Calculated properties

[r²SCAN] monoclinic NpZrN2Te (P21/m): cell volume V (10 atoms) = 196.9 Å³
[r2SCAN+rVV10] tetragonal zinc antimonite (P42/mbc): unit-cell volume = 426.2 Å³, number of formula units Z = 4
[PBEsol] orthorhombic Ca2Cu2AsBi (Amm2): volume of the conventional unit cell (12 atoms) = 260.8 Å³, volume per atom = 21.74 Å³
[r²SCAN] orthorhombic B2CN (Pmma): volume of the conventional unit cell (8 atoms) = 50.16 Å³, volume per atom = 6.270 Å³
[SevenNet-0 (machine-learned potential)] orthorhombic MgTiB4 (Pmmm): unit cell volume (6 atoms) = 53.40 Å³, volume per atom = 8.900 Å³
[r²SCAN] monoclinic VFeSn (Cm): cell volume = 93.00 Å³, number of atoms in the cell = 6
[r²SCAN] cubic Mn2CuGa (Fm-3m): volume of the conventional unit cell (Z = 4) = 219.0 Å³
[r²SCAN] tetragonal Ti4Ag3Hg (I4/mmm): unit-cell volume (16 atoms) = 274.7 Å³
[PET-MAD-S 1.6 (machine-learned potential)] orthorhombic LaCd4 (Fmmm): unit cell volume = 499.3 Å³, number of formula units Z = 4
[SCAN] triclinic AlPTe2Se2 (P1): volume of the conventional unit cell = 180.1 Å³, number of formula units Z = 1
[HSE06] Ca3ZnO4 (Cm): cell volume V = 245.3 Å³, number of formula units Z = 2, volume per atom = 15.33 Å³
[r2SCAN+rVV10] tetragonal LiGaI2 (I41/amd): conventional cell volume (16 atoms) = 496.6 Å³
[CHGNet 0.3.0 (machine-learned potential)] orthorhombic SiWO5 (Pmma): unit cell volume (14 atoms) = 160.3 Å³
[PET-MAD-S 1.6 (machine-learned potential)] monoclinic Si6GeCSn4 (C2): unit cell volume = 543.7 Å³, number of atoms in the cell = 24
[LDA] rhombohedral Ba3AlSnF5 (R3m): cell volume V (hexagonal axes) = 622.5 Å³, number of atoms in the cell = 30, volume per atom = 20.75 Å³
[PBEsol] orthorhombic TiTaPt2Al4 (Pmm2): volume of the unit cell = 122.8 Å³, number of atoms in the cell = 8